1. empressite (AgTe): r2SCAN meta-GGA unit cell volume 858.6 Å³, number of atoms in the cell 32
2. GaBAl4N6 (Cm): r2SCAN meta-GGA unit cell volume 233.8 Å³, number of formula units Z 2